tantalum diarsenide (TaAs2) (C2/m, #12) by r2SCAN meta-GGA => unit cell volume 217.0 Å³, number of formula units Z 4
Ti2ZrS6 (R-3, #148) by r2SCAN+rVV10 => unit cell volume (hexagonal axes, Z = 3) 552.7 Å³
MoSnS4 (P-6m2, #187) by PBE+D3(BJ) => unit cell volume 116.4 Å³, number of atoms in the cell 6, volume per atom 19.40 Å³
Al5Ca4B11O28 (P2, #3) by r2SCAN meta-GGA => unit cell volume 420.5 Å³, number of atoms in the cell 48
ScAlN2 (P-4m2) by r2SCAN+rVV10 => unit cell volume (4 atoms) 49.38 Å³
ZnNb4C3 (R-3m, #166) by r2SCAN meta-GGA => unit cell volume (hexagonal axes, Z = 3) 309.1 Å³
CsCl-type rubidium iodide by PET-OMat-S (machine-learned potential) => unit cell volume (Z = 1) 90.78 Å³, volume per atom 45.39 Å³
Hf2ZrSe5S (Cm, #8) by r2SCAN+D3(BJ) => unit cell volume 446.7 Å³, number of atoms in the cell 18, volume per atom 24.82 Å³
tetragonal YLiO2 (I41/amd, #141) by r2SCAN meta-GGA => unit cell volume (16 atoms) 203.5 Å³
UAl2O6 (P-31m, #162) by r2SCANh => unit cell volume 92.79 Å³, number of formula units Z 1
MnSnGeCl6 (P-31c) by r2SCAN+U+rVV10 => unit cell volume (Z = 2) 464.9 Å³
PdZn15Sn16Sb32 (P-4) by HSEsol => unit cell volume (64 atoms) 1968 Å³, volume per atom 30.75 Å³
ordered In0.5Al0.5N (I-42d, #122) by DFT (PBEsol) => unit cell volume 202.8 Å³, number of atoms in the cell 16, volume per atom 12.68 Å³
Al2MoSe4 (P63/mmc) by r2SCAN+rVV10 => unit cell volume (14 atoms) 311.1 Å³
TiCl2Br2 (Cmmm) by DFT-LDA => unit cell volume 326.3 Å³, number of formula units Z 2
CuPt-ordered Ga2AsSb (R3m) by PET-OMAD-S (machine-learned potential) => unit cell volume (hexagonal axes, 12 atoms) 307.0 Å³